With PBEsol+DMFT, we obtain for Fe2Al3 (I4/mmm) an electronic heat capacity coefficient γ of 17.600 mJ/(mol K²).

With r²SCAN, we obtain for pyrochlore iridate Eu2Ir2O7 an energy above hull of 0.0 meV/atom, a cohesive energy of 5.50 eV/atom, a states at Fermi level of 1.07 per eV per atom, an unenhanced Sommerfeld coefficient of 27.7 mJ/(mol K²), a density of 9.75 g/cm³ and a formation energy with spin-orbit coupling of -2.038 eV/atom.

With r²SCAN, we obtain for YNi5B2 (Immm) an energy above hull of 19 meV/atom, a cohesive energy of 5.40 eV/atom, a states at Fermi level of 0.49 per eV per atom, an unenhanced Sommerfeld coefficient of 9.28 mJ/(mol K²) and a density of 7.61 g/cm³.

Calculations on Mg3Rh2Au (Cmmm) with r²SCAN yield an energy above hull of 0.0 meV/atom, a cohesive energy of 3.82 eV/atom, a states at Fermi level of 0.23 per eV per atom, an unenhanced Sommerfeld coefficient of 3.18 mJ/(mol K²), a density of 8.53 g/cm³ and a formation energy with spin-orbit coupling of -0.580 eV/atom.

With PBEsol+DMFT, we obtain for LuCoPO (P4/nmm) (-0.75% isotropic strain within the (001) plane) an electronic heat capacity coefficient γ of 9.912 mJ/(mol K²).

With r²SCAN, we obtain for YCuSe2 (C2/m) a lowest optical phonon at the zone centre (negative if imaginary) of 68.75 cm⁻¹, a mean linear thermal expansion coefficient at 300 K of 13.95 10⁻⁶/K, a mean Grüneisen parameter at 300 K of 1.369, a heat capacity at constant pressure at 300 K of 97.48 J/(mol K) and an entropy at 298.15 K of 151.16 J/(mol K).

With r²SCAN, we obtain for Co2Ni5Rh4 (C2/m) an energy above hull of 38 meV/atom, a cohesive energy of 4.93 eV/atom, a states at Fermi level of 0.84 per eV per atom, an unenhanced Sommerfeld coefficient of 21.8 mJ/(mol K²) and a density of 10.35 g/cm³.

Calculations on BaCaSn (P-62m) with r²SCAN yield an energy above hull of 46 meV/atom, a cohesive energy of 3.24 eV/atom, a states at Fermi level of 0.013 per eV per atom, an unenhanced Sommerfeld coefficient of 0.09 mJ/(mol K²), a density of 4.28 g/cm³ and a formation energy with spin-orbit coupling of -0.782 eV/atom.